formula & symmetry & system & method & remark & result \\
\hline
Co$_{2}$FeMg$_{4}$ & I4/mmm & - & BEEF-vdW & - & volume 16.9 Å³/atom \\
Ca$_{3}$CuZn$_{8}$ & R3m & - & r²SCAN & - & unscreened plasma energy of the conduction electrons 4.67 eV; lowest plasmon energy 11.85 eV; negative of the ratio of the real to the imaginary part of the permittivity at 633 nm 0.72; solar absorptance of an opaque sample 26 %; light transmittance τ$_{v}$ of a 10 nm layer 22 %; hyperbolic bandwidth 0.00 eV \\
FeNbV & Imma & +1.2% biaxial strain in the (010) plane & HSE & - & lowest zone-centre optic mode frequency (negative when imaginary) 72.02 cm^-1 \\
Ca$_{3}$Cl$_{8}$Tl$_{2}$ & C2/m & - & r²SCAN+rVV10 & - & electric field gradient V$_{zz}$ at Tl -4.45 ×10²¹ V/m²; η of the EFG at Tl 0.07 \\
C$_{7}$H$_{7}$MgNO$_{6}$ & C2/c & - & r²SCAN+rVV10 & - & rate of change of the band gap with pressure -52.6 meV/GPa; calculated hydrostatic deformation potential of the gap (dE_g/dlnV) 1.20 eV; calculated dE_g^dir/d ln V 1.24 eV; bulk modulus (K) 22.7 GPa \\
Ca$_{2}$CuO$_{8}$Sb$_{2}$ & C2/m & - & r²SCAN+U & - & density 4.99 g/cm³; energy relative to competing phases 72 meV/atom \\
Ba$_{2}$F$_{8}$Sc & C2/m & - & r²SCAN & has imaginary modes; may be too low, without LO-TO splitting & upper limit of the phonon spectrum 565 cm^-1 \\
AsNa$_{2}$PZn$_{2}$ & P$\bar{6}$m2 & - & WC & - & formation enthalpy -0.40 eV per atom \\